DFT results

r²SCAN predicts that FeBe in No. 123 has a unit cell volume (Z = 1) of 19.16 Å³.
GGA-PBEsol gives Ba3SrIr8Cu2Sb6 in No. 42 a unit cell volume of 1695 Å³ and a number of formula units Z of 4.
PET-OMAD-S (machine-learned potential) predicts that Rh3Pt3Au2Zn4 in No. 139 has a unit cell volume (24 atoms) of 340.4 Å³.
HSE06 gives Pt4Pd3In in I4/mmm a unit cell volume of 247.5 Å³ and a number of atoms in the cell of 16.
r2SCAN+rVV10 predicts that VMnS4 in No. 2 has a unit cell volume of 107.2 Å³, a number of formula units Z of 1 and a volume per atom of 17.87 Å³.
r²SCAN predicts that VS (vanadium monosulfide) in No. 63 has a unit cell volume of 106.0 Å³, a number of formula units Z of 4 and a volume per atom of 13.25 Å³.
r2SCAN+U predicts that Mo2NF3 in No. 38 has a unit cell volume (Z = 2) of 162.2 Å³.
r²SCAN predicts that La2SnO in P4/nmm has a unit cell volume (8 atoms) of 213.3 Å³.